Simulation summary

* Fe-Pd compound Fe₃Pd₈ [#12]: r2SCAN shear elastic modulus 60.4 GPa, elastic modulus 163 GPa, Poisson's ratio 0.35, volumetric mass density 10.7 g/cm^3, bulk modulus of elasticity 183 GPa, universal anisotropy index A^U 1.6